Simulation summary

r²SCAN with independent particles and HSE06's gap, at long wavelengths run on Tc2BiLaO10 (No. 1) finished: static birefringence Δn (IPA) = 0.045, n(0) (IPA) = 2.20